Calculated properties

Q: What does DFT (r2SCAN) give for ErRh3Ir3Ge4 (#187)?
A: The density is 13.11 g/cm³, the energy above competing phases is 1 meV/atom and the states at Fermi level is 0.43 per eV per atom.

Task: estimate the DFT (r2SCAN) result for KZr2CO2 (#164).
Answer: density 5.29 g/cm³, energy above competing phases 19 meV/atom, cohesive energy 6.47 eV/atom and states at Fermi level 0.16 per eV per atom

Task: estimate the DFT (PBEsol) result for CaScGeH (#187).
Answer: density 3.506 g/cm³, mean distance to the nearest neighbour 2.366 Å, lattice constant a 4.521 Å, lattice constant c 4.247 Å and mean distance from the Sc site to its first shell of neighbours 2.123 Å

Task: estimate the DFT (r2SCAN) result for RbBaI3 (#63).
Answer: density 3.98 g/cm³, energy above competing phases 31 meV/atom and cohesive energy 3.24 eV/atom

Q: What does r2SCAN+rVV10 give for Rb2Au3TlAs2 (#166)?
A: The density is 8.26 g/cm³ and the cohesive energy is 3.03 eV/atom.

Task: estimate the DFT (PBE) result for HoB2C (#55).
Answer: density 7.76 g/cm³, energy above competing phases -19 meV/atom and states at Fermi level 0.21 per eV per atom

Q: What does DFT (r2SCAN) give for Ba2YCu2CoO7 (#47)?
A: The density is 6.33 g/cm³, the energy above competing phases is 29 meV/atom, the cohesive energy is 5.27 eV/atom and the states at Fermi level is 0.17 per eV per atom.

Task: estimate the DFT (PBE) result for Ga2AlS3Cl3 (#7).
Answer: density 2.36 g/cm³, energy above competing phases 21 meV/atom and cohesive energy 3.50 eV/atom

Task: estimate the DFT (r2SCAN) result for CrB-type YSi (Cmcm).
Answer: density 4.47 g/cm³, energy above competing phases -77 meV/atom, cohesive energy 5.29 eV/atom and states at Fermi level 0.48 per eV per atom
As measured, it has a density of 4.53 g/cm³ (X-ray).

Q: What does DFT (r2SCAN) give for BaThI6 (#146)?
A: The density is 4.38 g/cm³, the energy above competing phases is 34 meV/atom and the cohesive energy is 3.58 eV/atom.

Task: estimate the r2SCAN+rVV10 result for NaMg2InTe4 (#7).
Answer: density 4.08 g/cm³ and cohesive energy 3.03 eV/atom

Q: What does DFT (r2SCAN) give for ScPt2B2C (#139)?
A: The density is 10.48 g/cm³, the cohesive energy is 6.43 eV/atom and the states at Fermi level is 0.43 per eV per atom.

Task: estimate the DFT (r2SCAN) result for Pd5PtBi4 (#25).
Answer: density 12.73 g/cm³, energy above competing phases 61 meV/atom, cohesive energy 3.75 eV/atom and states at Fermi level 0.45 per eV per atom

Task: estimate the DFT (r2SCAN) result for BaIrAs (P-6m2).
Answer: density 8.78 g/cm³, cohesive energy 4.76 eV/atom and states at Fermi level 0.938 per eV per atom

Q: What does r2SCAN+rVV10 give for PdSnTe (P213)?
A: The density is 8.38 g/cm³, the energy above competing phases is 27 meV/atom, the cohesive energy is 3.91 eV/atom and the states at Fermi level is 0.248 per eV per atom.

Task: estimate the r2SCAN+rVV10 result for TaO2Cl (#63).
Answer: density 6.54 g/cm³, energy above competing phases 9 meV/atom and cohesive energy 6.52 eV/atom

Q: What does rev-vdW-DF2 give for HSi2O3Br (#146)?
A: The density is 2.33 g/cm³ and the energy above competing phases is 39 meV/atom.

Task: estimate the DFT (r2SCAN) result for ScTiFe4 (#216).
Answer: density 6.27 g/cm³, energy above competing phases -10 meV/atom, cohesive energy 4.78 eV/atom and states at Fermi level 0.41 per eV per atom

Task: estimate the DFT (r2SCAN) result for MnMoN2 (#57).
Answer: density 7.39 g/cm³ and cohesive energy 5.24 eV/atom

Q: What does DFT (r2SCAN) give for Hf3GeO8 (#13)?
A: The density is 9.50 g/cm³, the energy above competing phases is 32 meV/atom and the cohesive energy is 7.09 eV/atom.

Task: estimate the r2SCAN+rVV10 result for Fe2NBr (#33).
Answer: density 5.16 g/cm³, energy above competing phases 184 meV/atom and cohesive energy 4.20 eV/atom

Task: estimate the DFT (PBE) result for chalcopyrite LiInTe2 (I-42d).
Answer: density 4.59 g/cm³, energy above competing phases -47 meV/atom and cohesive energy 2.82 eV/atom
Measurements on it find a density of 4.87 g/cm³ (tetragonal).

Q: What does DFT (PBEsol) give for RuWMo2 (Fm-3m)?
A: The density is 13.17 g/cm³, the mean distance to the nearest neighbour is 2.692 Å, the lattice constant a is 6.218 Å and the mean distance from the Ru site to its 8 nearest neighbours is 2.692 Å.

Q: What does r2SCAN+rVV10 give for Cs2CdSnF6 (#225)?
A: The density is 5.29 g/cm³, the energy above competing phases is 68 meV/atom and the cohesive energy is 3.87 eV/atom.